Simulation summary

the RPA on the volume (on r2SCAN's orbitals) run on tetragonal CuInSiTe4 (space group I-4) finished: volume by the RPA = 30.96 Å³ per atom